Simulation summary

Task: estimate the HSE06 + SOC result for the In0.375Ga0.625As/In0.375Al0.625As0.9375Sb0.0625 interface on AlAs0.5625Sb0.4375(001).
Answer: band offset CBM(In0.375Al0.625As0.9375Sb0.0625) − CBM(In0.375Ga0.625As) 0.623 eV, band offset VBM(In0.375Ga0.625As) − VBM(In0.375Al0.625As0.9375Sb0.0625) 0.260 eV, computed band gap Eg of In0.375Ga0.625As 0.604 eV and computed band gap Eg of In0.375Al0.625As0.9375Sb0.0625 1.487 eV

Task: estimate the a dielectric-dependent hybrid + SOC result for the PbZrO3/Sr0.5Pb0.5HfO3 interface on PbZrO3(001) (remark: this method failed a lab check: barrier for electrons).
Answer: band offset CBM(Sr0.5Pb0.5HfO3) − CBM(PbZrO3) 0.793 eV

Q: What does HSE06 + SOC give for the Al0.8125Ga0.1875As/AlP0.6875Sb0.3125 interface on GaAs(001)?
A: The band offset CBM(AlP0.6875Sb0.3125) − CBM(Al0.8125Ga0.1875As) is -0.245 eV, the band offset VBM(Al0.8125Ga0.1875As) − VBM(AlP0.6875Sb0.3125) is -0.298 eV, the computed band gap Eg of Al0.8125Ga0.1875As is 1.967 eV and the computed band gap Eg of AlP0.6875Sb0.3125 is 1.424 eV.

Q: What does HSE06 + SOC give for the In0.125Al0.625Ga0.25As0.5Sb0.5/InP interface on InP(001)?
A: The band offset CBM(InP) − CBM(In0.125Al0.625Ga0.25As0.5Sb0.5) is -0.728 eV, the band offset VBM(In0.125Al0.625Ga0.25As0.5Sb0.5) − VBM(InP) is 0.588 eV, the computed band gap Eg of In0.125Al0.625Ga0.25As0.5Sb0.5 is 1.52 eV and the computed band gap Eg of InP is 1.38 eV.

Task: estimate the HSE06 + SOC result for the In0.125Ga0.875N/Al0.125Ga0.875N interface on GaN(0001).
Answer: band offset CBM(Al0.125Ga0.875N) − CBM(In0.125Ga0.875N) 0.479 eV, computed band gap Eg of In0.125Ga0.875N 2.75 eV and computed band gap Eg of Al0.125Ga0.875N 3.47 eV

Task: estimate the HSE06 + SOC result for the InAs0.5P0.5/In0.9375Ga0.0625As interface on InP0.9375Sb0.0625(110).
Answer: band offset CBM(In0.9375Ga0.0625As) − CBM(InAs0.5P0.5) -0.199 eV, band offset VBM(InAs0.5P0.5) − VBM(In0.9375Ga0.0625As) -0.264 eV, computed band gap Eg of InAs0.5P0.5 0.847 eV and computed band gap Eg of In0.9375Ga0.0625As 0.385 eV

Task: estimate the HSE06 + SOC result for the In0.4375Ga0.5625As/In0.6875Al0.3125As interface on InP(110).
Answer: band offset CBM(In0.6875Al0.3125As) − CBM(In0.4375Ga0.5625As) 0.332 eV, band offset VBM(In0.4375Ga0.5625As) − VBM(In0.6875Al0.3125As) 0.091 eV, computed band gap Eg of In0.4375Ga0.5625As 0.601 eV and computed band gap Eg of In0.6875Al0.3125As 1.024 eV

Q: What does HSE06 + SOC give for the ZnTe/Hg0.25Cd0.75Se interface on ZnTe(001)?
A: The band offset CBM(Hg0.25Cd0.75Se) − CBM(ZnTe) is -1.662 eV, the band offset VBM(ZnTe) − VBM(Hg0.25Cd0.75Se) is 0.584 eV, the computed band gap Eg of ZnTe is 1.989 eV and the computed band gap Eg of Hg0.25Cd0.75Se is 0.912 eV.